Simulation summary

formula; space group; case; functional; film's refractive index n at 532 nm; film's extinction coefficient k at 532 nm
Bi₂MgTiO₆; R3; gap: HSE06, wavelength: 532, pitch: 239, height: 266; r²SCAN with the gap of HSE06, with independent particles; 2.43; 0.00